DFT results

tetragonal ordered Zr₀.₅Ti₀.₅AuGe₂ (P4mm) by r2SCAN => mean Bader basin volume (Zr) 14.5 Å³, mean Bader basin volume (Ti) 11.1 Å³, mean Bader basin volume (Au) 18.9 Å³, mean Bader basin volume (Ge) 19.0 Å³